1. Sc6PtSeS (P-6): SevenNet-0 (machine-learned potential) cell volume V (9 atoms) 175.0 Å³
2. Al2Ti2SnSi2O13 (P312): DFT-r2SCAN cell volume V (Z = 1) 223.2 Å³
3. A15 V3Au (Pm-3n): DFT-r2SCAN cell volume V (Z = 2) 113.4 Å³, volume per atom 14.17 Å³
4. ThLa (Pm-3m): PET-OMat-S (machine-learned potential) cell volume V 69.26 Å³, number of formula units Z 1